Calculated properties

| Formula | Symmetry | Functional | Result |
|---|---|---|---|
| tetragonal Ca5Rh2Ag | I4/mcm, #140 | r²SCAN | energy above the convex hull 0.0 meV/atom; cohesive energy (E_coh) 3.37 eV per atom; Fermi-level density of states 0.48 per eV per atom; unrenormalized Sommerfeld coefficient γ0 9.04 mJ/(mol K²); ρ 4.03 g cm⁻³ |
| tetragonal Mg3CrRh4 | P4/mmm, #123 | r²SCAN | energy above the convex hull 6 meV/atom; cohesive energy (E_coh) 4.21 eV per atom; Fermi-level density of states 0.43 per eV per atom; unrenormalized Sommerfeld coefficient γ0 8.08 mJ/(mol K²); ρ 7.76 g cm⁻³ |
| monoclinic KTl2IrBr8 | P2/m, #10 | r²SCAN+rVV10 | energy above the convex hull 68 meV/atom; cohesive energy (E_coh) 2.85 eV per atom; Fermi-level density of states 0.51 per eV per atom; unrenormalized Sommerfeld coefficient γ0 14.4 mJ/(mol K²); ρ 5.67 g cm⁻³; spin-orbit-corrected formation energy per atom -0.745 eV per atom |
| rhombohedral La8SbP3Te4 | R-3m, #166 | r²SCAN+rVV10 | energy above the convex hull 16 meV/atom; cohesive energy (E_coh) 5.43 eV per atom; Fermi-level density of states 0.41 per eV per atom; unrenormalized Sommerfeld coefficient γ0 15.4 mJ/(mol K²); ρ 6.05 g cm⁻³; spin-orbit-corrected formation energy per atom -1.848 eV per atom |
| tetragonal Zr2Co2Sn | P4/mbm, #127 | r²SCAN | energy above the convex hull 20 meV/atom; cohesive energy (E_coh) 5.22 eV per atom; Fermi-level density of states 0.29 per eV per atom; unrenormalized Sommerfeld coefficient γ0 3.45 mJ/(mol K²); ρ 7.99 g cm⁻³; spin-orbit-corrected formation energy per atom -0.401 eV per atom |
| cubic Ba2InZrO6 | Fm-3m, #225 | r²SCAN | energy above the convex hull 67 meV/atom; cohesive energy (E_coh) 5.72 eV per atom; Fermi-level density of states 0.56 per eV per atom; unrenormalized Sommerfeld coefficient γ0 13.2 mJ/(mol K²); ρ 6.35 g cm⁻³ |
| orthorhombic Au14ZnGa | Cmmm, #65 | r²SCAN | energy above the convex hull 26 meV/atom; cohesive energy (E_coh) 3.30 eV per atom; Fermi-level density of states 0.32 per eV per atom; unrenormalized Sommerfeld coefficient γ0 12.0 mJ/(mol K²); ρ 17.44 g cm⁻³; spin-orbit-corrected formation energy per atom -0.044 eV per atom |
| CaLa6Co2 | Immm | r²SCAN | energy above the convex hull 69 meV/atom; cohesive energy (E_coh) 3.88 eV per atom; Fermi-level density of states 0.91 per eV per atom; unrenormalized Sommerfeld coefficient γ0 19.26 mJ/(mol K²); ρ 5.83 g cm⁻³ |